{"formula": "ordered In0.5Al1.5S3", "sg": "R3m", "xc": "HSE06+D3", "calculated smallest direct band-gap energy E_g,dir [eV]": 3.01, "calculated E_g^SOC [eV]": 2.47, "density [g cm⁻³]": 3.24, "energy relative to competing phases [meV per atom]": 58}
{"formula": "α-zirconium phosphate (Zr(HPO4)2·H2O)", "xc": "HSE06", "calculated smallest direct band-gap energy E_g,dir [eV]": 6.90, "calculated E_g^SOC [eV]": 6.83}
{"formula": "PdMgO3", "sg": "R-3", "xc": "HSE06", "calculated smallest direct band-gap energy E_g,dir [eV]": 3.48}
{"formula": "Bi2TeO6", "sg": "Cmce", "xc": "HSE06", "calculated smallest direct band-gap energy E_g,dir [eV]": 2.86, "calculated E_g^SOC [eV]": 2.82, "calculated lowest direct energy gap with spin–orbit effects [eV]": 2.84}
{"formula": "NaKSb2Se4", "sg": "P-1", "xc": "HSE06", "calculated smallest direct band-gap energy E_g,dir [eV]": 1.87, "calculated E_g^SOC [eV]": 1.69}
{"formula": "TaLiS3", "sg": "C2/m", "xc": "HSE06", "calculated smallest direct band-gap energy E_g,dir [eV]": 1.80, "calculated E_g^SOC [eV]": 1.72, "calculated lowest direct energy gap with spin–orbit effects [eV]": 1.79}
{"formula": "UMgSrO5", "sg": "C2/c", "xc": "HSE06", "calculated smallest direct band-gap energy E_g,dir [eV]": 4.04, "calculated E_g^SOC [eV]": 3.70, "calculated lowest direct energy gap with spin–orbit effects [eV]": 3.70}
{"formula": "NbGd3O7", "sg": "Pnma", "xc": "r2SCAN", "calculated smallest direct band-gap energy E_g,dir [eV]": 3.24}
{"formula": "CeNaRb2F6", "sg": "I4/m", "xc": "HSE06", "calculated smallest direct band-gap energy E_g,dir [eV]": 4.06}
{"formula": "Ga2AuAgTe4", "sg": "I-4", "xc": "HSE06", "calculated smallest direct band-gap energy E_g,dir [eV]": 0.68}
{"formula": "Ca2InGa2GeSi2O12F", "sg": "P21/m", "xc": "HSE06", "calculated smallest direct band-gap energy E_g,dir [eV]": 4.30}
{"formula": "FeBaN3", "sg": "Pmc2_1", "xc": "HSE06", "calculated smallest direct band-gap energy E_g,dir [eV]": 1.09}
{"formula": "TaCu2AgS4", "sg": "I-42m", "xc": "HSE06", "calculated smallest direct band-gap energy E_g,dir [eV]": 1.73, "calculated E_g^SOC [eV]": 1.49, "calculated lowest direct energy gap with spin–orbit effects [eV]": 1.69}
{"formula": "Mn3ZnO7", "sg": "R-3", "xc": "HSE06", "calculated smallest direct band-gap energy E_g,dir [eV]": 3.49}
{"formula": "Zn2HgRb2Se4", "sg": "C2/m", "xc": "HSE06", "calculated smallest direct band-gap energy E_g,dir [eV]": 1.54, "calculated E_g^SOC [eV]": 1.53, "calculated lowest direct energy gap with spin–orbit effects [eV]": 1.53}
{"formula": "OsK2I2Cl4", "sg": "C2/m", "xc": "HSE06", "calculated smallest direct band-gap energy E_g,dir [eV]": 1.53}